crystal, space group, theory, metalens zone efficiency at 532 nm [%]
AlBaLiTe₃, Cmcm, "Meep, on r²SCAN with the gap of HSE06", 45